Simulation summary

Na2Li2TiO4 in C2/m, No. 12 was studied in PBEsol, where its unit-cell volume (Z = 2) equals 196.3 Å³.
ScRh6P4 in P-6, No. 174 was studied in r²SCAN, where its unit-cell volume (Z = 1) equals 154.0 Å³.
Within PBEsol, Y3GeTe2 in C2/m, No. 12 is found to have a unit-cell volume (12 atoms) of 324.5 Å³ and a volume per atom of 27.04 Å³.
Within HSE06, HInSe2 in R3m, No. 160 is found to have a unit-cell volume (hexagonal axes) of 297.8 Å³ and a number of formula units Z of 3.
Within optB88-vdW, Rh2FeSn in I4/mmm is found to have a unit-cell volume of 121.7 Å³ and a number of formula units Z of 2.
Within r2SCAN+rVV10, Nb2PdTe6 in C2/m, No. 12 is found to have a unit-cell volume (18 atoms) of 491.6 Å³.
Within r2SCAN+U, NiFeAlO4 in Imma is found to have a unit-cell volume (Z = 4) of 278.0 Å³.
Within MS0, Li3HF2 in P-3m1, No. 164 is found to have a unit-cell volume of 46.70 Å³ and a number of atoms in the cell of 6.
copper antimony ditelluride (CuSbTe2) in R-3m, No. 166 was studied in PBEsol+SOC, where its unit-cell volume (hexagonal axes, 12 atoms) equals 295.0 Å³.
Within HSE12s, ZrIr2Pd in P4/mmm, No. 123 is found to have a unit-cell volume (Z = 1) of 61.27 Å³ and a volume per atom of 15.32 Å³.
Ga3Al8 in C2/m, No. 12 was studied in r²SCAN, where its unit-cell volume equals 356.4 Å³, its number of formula units Z equals 2 and its volume per atom equals 16.20 Å³.
CsRbSrSe2O8 in R3m was studied in r²SCAN, where its unit-cell volume (hexagonal axes) equals 669.5 Å³ and its number of atoms in the cell equals 39.
Within PET-OMAD-S (machine-learned potential), Pd5Pt3Zn3 in Cm is found to have a unit-cell volume (22 atoms) of 314.8 Å³.
Sn7Si in P3m1, No. 156 was studied in AM05, where its unit-cell volume equals 264.8 Å³ and its number of atoms in the cell equals 8.
Within r²SCAN, SrCo2H7 in Cmmm, No. 65 is found to have a unit-cell volume of 162.6 Å³, a number of formula units Z of 2 and a volume per atom of 8.130 Å³.
Within r2SCAN+D4, rubidium silicide (RbSi) in P3m1, No. 156 is found to have a unit-cell volume (Z = 2) of 146.9 Å³ and a volume per atom of 36.72 Å³.